* InF3 (space group R-3c): HSEsol unit cell volume (hexagonal axes) 376.8 Å³, number of atoms in the cell 24, volume per atom 15.70 Å³
* GaNa4I5 (space group C2/m): r²SCAN cell volume V 686.6 Å³, number of atoms in the cell 20
* CdS (space group P42/mnm): DFT-LDA unit-cell volume 198.9 Å³, number of atoms in the cell 8, volume per atom 24.86 Å³
* CsScS2 (space group P63/mmc): HSE unit cell volume (8 atoms) 206.3 Å³
* SnZnCu2Te2Se2 (space group C2): r²SCAN+rVV10 unit cell volume 406.9 Å³, number of atoms in the cell 16, volume per atom 25.43 Å³
* Pd5MgS (space group P4/mmm): r²SCAN conventional cell volume (Z = 1) 106.6 Å³
* Nb2TiSnS8 (space group P-1): rVV10 unit cell volume 257.0 Å³, number of formula units Z 1, volume per atom 21.41 Å³
* MoNa4N2SO (space group P1): r²SCAN cell volume (18 atoms) 312.8 Å³
* W3Ti (space group P4/nmm): PET-MAD-S 1.6 (machine-learned potential) unit cell volume (Z = 2) 129.9 Å³, volume per atom 16.24 Å³
* In5AgLa (space group P4/mmm): SevenNet-0 (machine-learned potential) unit cell volume 184.1 Å³, number of formula units Z 1, volume per atom 26.31 Å³
* Mn7Ir4Pt (space group P-4m2): r²SCAN cell volume V (Z = 1) 166.7 Å³
* Al6P4SbAs (space group Cm): GGA-PBEsol volume of the unit cell 531.2 Å³, number of atoms in the cell 24
* SnMgY (space group I4/mmm): r²SCAN unit cell volume 307.0 Å³, number of atoms in the cell 12
* NbAu3Se3Te (space group R3m): WC unit cell volume (hexagonal axes) 668.2 Å³, number of formula units Z 3
* GaNi4Fe3 (space group I4/mmm): r²SCAN volume of the conventional unit cell 182.2 Å³, number of formula units Z 2
* UIn2TlCl8 (space group P2/m): r²SCAN+rVV10 cell volume (Z = 1) 381.2 Å³